Q: What does DFT-r2SCAN give for Ti3Ir2Au2 (I4/mmm)?
A: The cell volume is 222.3 Å³, the number of formula units Z is 2 and the volume per atom is 15.88 Å³.

Task: estimate the GFN1-xTB (tight binding) result for rhombohedral graphite (C) (R-3m).
Answer: cell volume (hexagonal axes, 6 atoms) 51.31 Å³